Simulation summary

Calculations on amorphous SiO2/HfO2 with a mixed-oxide dipole layer (50% Dy, 50% Sn) with r2SCAN (remark: a learned potential made the glass) yield a shift in threshold voltage of -0.231 V, an additional thickness of 2.62 Å and an energy relative to the crystalline oxide, normalised per cation of 0.300 eV.